[r²SCAN] LiGaSi2O6 (space group C2): calculated density = 2.90 g/cm3, formation energy ΔEcp relative to the most competing phases = 23 meV per atom, E_coh per atom = 5.78 eV per atom